First-principles data

HfO2 [P42/nmc] | revTPSS | unit-cell volume 65.89 Å³ | number of formula units Z 2 | volume per atom 10.98 Å³